{"formula": "CaBaSiS4", "sg": "Pnma", "xc": "r2SCAN+U, at the ground state's structure", "estimated depth of Eu²⁺'s 5d level below the conduction band [eV]": 0.77}
{"formula": "LiSrF3", "sg": "Pm-3m", "xc": "r2SCAN+U, at the ground state's structure", "estimated depth of Eu²⁺'s 5d level below the conduction band [eV]": 1.00}